DFT results

crystal & space group & method & result \\
\hline
VFeCoAg & #47 & PBEsol+DMFT & coefficient of the T-linear term in the electronic heat capacity 32.168 mJ/(mol K²) \\
SrRuPH & #129 & r2SCAN & E above hull 3 meV atom⁻¹; atomisation energy per atom 4.39 eV atom⁻¹; total DOS at the Fermi energy 0.22 per eV per atom; bare Sommerfeld coefficient 2.12 mJ/(mol K²); D$_{calc}$ 5.32 g/cm³ \\